Simulation summary

We ran HSE06 hybrid DFT on CaZr2TeO8 (Cmmm) (+3% biaxial strain in the (001) plane, other dimensions held) and found that its lowest Γ-point phonon frequency excluding acoustic modes (imaginary reported as negative) is 85.36 cm^-1.
When MgLi2SnTe4 (I-4) (at 2 GPa) is calculated with DFT (PBEsol), the lowest Γ-point phonon frequency excluding acoustic modes (imaginary reported as negative) is 25.79 cm^-1.
When luzonite Cu3AsS4 (+3% uniaxial strain along [100]) is calculated with DFT (PBEsol), the lowest Γ-point phonon frequency excluding acoustic modes (imaginary reported as negative) is 73.83 cm^-1.
When RbYS2 (P63/mmc) is calculated with r2SCAN meta-GGA, the lowest Γ-point phonon frequency excluding acoustic modes (imaginary reported as negative) is 47.76 cm^-1, the average κL at 300 K is 4.268 W/m-K, the in-plane (⊥ c) lattice thermal conductivity at 300 K is 5.037 W/m-K, the c-axis κ_lat at 300 K is 2.731 W/m-K and the isotopically pure lattice thermal conductivity κ_pure at 300 K, averaged over x, y and z is 4.310 W/m-K.
When wurtzite ZnS (P63mc) is calculated with DFT (PBEsol), the lowest Γ-point phonon frequency excluding acoustic modes (imaginary reported as negative) is 68.77 cm^-1.
When Cu2InAlS2Se2 (P1) is calculated with DFT (PBEsol), the lowest Γ-point phonon frequency excluding acoustic modes (imaginary reported as negative) is 65.38 cm^-1.
When YScInAl (P4mm) is calculated with HSE06 hybrid DFT, the lowest Γ-point phonon frequency excluding acoustic modes (imaginary reported as negative) is 113.1 cm^-1.
We ran PET-OMat-S (machine-learned potential) on Mg6Al2N (Fm-3m) and found that its lowest Γ-point phonon frequency excluding acoustic modes (imaginary reported as negative) is 111.8 cm^-1.